DFT results

compound  symmetry  method  result
orthorhombic Sr3CaS4  Cmmm, orthorhombic  PET-OMat-S (machine-learned potential)  unit-cell volume 428.1 Å³; number of formula units Z 2
orthorhombic Ac3MgIr  Cmcm, orthorhombic  r2SCAN+rVV10  unit-cell volume (Z = 4) 740.6 Å³